{"compound": "Li₂SrCoO₄ (lithium strontium cobalt oxide)", "space_group": "I4̄2m", "method": "r2SCAN+U", "valence-band effective DOS at 300 K [per cm³]": 2.4e+20, "valence-band separation Ev1 − Ev2 within the VBM spin channel [eV]": 0.00, "energy offset to the valence-band maximum of the other spin channel [eV]": 0.13}
{"compound": "Y₅PTe₅", "space_group": "C2/m", "method": "r2SCAN+rVV10", "ωp [eV]": 3.22, "r.m.s. Fermi speed [×10⁵ m/s]": 5.93, "product of electrical resistivity ρ and carrier mean free path λ [×10⁻¹⁶ Ω m²]": 29.0, "lowest Drude plasma frequency [eV]": 2.80, "maximum Drude plasma frequency [eV]": 3.65, "resistivity × MFP along the best axis [×10⁻¹⁶ Ω m²]": 24.5}